DFT results

In4Al3As2Sb5 in R3m (+3% uniaxial strain along [0001]) was studied in HISS, where its computed band gap equals 0.3 eV.

BaBr4 in P-1 was studied in HSE06, where its computed band gap equals 3.0 eV.

Within HSE06, Nd2 Se5 U1 in Pnma, orthorhombic (remark: 4f levels left out) is found to have a computed band gap of 1.4 eV.

Within HSE06, Mg30MnCrO32 in P4/mmm is found to have a computed band gap of 2.7 eV.

C₅H₆F₆O₂ in P1, triclinic was studied in HSE06, where its computed band gap equals 7.7 eV.

huntite-type YFe₃(BO₃)₄ in R32, rhombohedral was studied in HSE06, where its computed band gap equals 3.8 eV.

Within HSE06+D3, C₁₆H₈N₂ in P-1, triclinic (at a pressure of 2 GPa) is found to have a computed band gap of 1.9 eV.

Al2 Ca1 O4 in P2₁/m, monoclinic (ε_[100] = +2.4%, uniaxial) was studied in r²SCAN-L, where its computed band gap equals 5.4 eV.

Within HSE06, Cs4 Po1 S1 in P4/mmm, tetragonal is found to have a computed band gap of 2.3 eV.

Ba1 Mg1 Si1 in Pnma, orthorhombic was studied in r²SCANh, where its computed band gap equals 0.6 eV.

Within LDA, a free-standing 2D crystal of S1 Te3 W2 in Pm, monoclinic (1-layer-thick film) is found to have a computed band gap of 0.0 eV.

Within r2SCAN, NaBa4Cd3 in Pmmm is found to have a computed band gap of 0.0 eV.